DFT results

DFT-r2SCAN predicts that VMoC [Pnma, no. 62] has a volume of the conventional unit cell (Z = 4) of 138.8 Å³.

PET-MAD-S 1.6 (machine-learned potential) predicts that LaLiF$_{4}$ [P4/mmm, no. 123] has a volume of the conventional unit cell of 83.98 Å³ and a number of formula units Z of 1.